Simulation summary

Ba2AgPtO6 (I4/m) by r2SCAN → vibrational entropy (50 K) 33 J/(mol K), vibrational entropy (100 K) 95 J/(mol K), vibrational entropy (200 K) 202 J/(mol K), vibrational entropy (298 K) 283 J/(mol K), vibrational entropy (600 K) 443 J/(mol K), vibrational entropy (1000 K) 567 J/(mol K)
Ba4Nb2TeO12 (R3m) by r2SCAN → vibrational entropy (50 K) 38 J/(mol K), vibrational entropy (100 K) 131 J/(mol K), vibrational entropy (200 K) 306 J/(mol K), vibrational entropy (298 K) 446 J/(mol K), vibrational entropy (600 K) 737 J/(mol K), vibrational entropy (1000 K) 971 J/(mol K)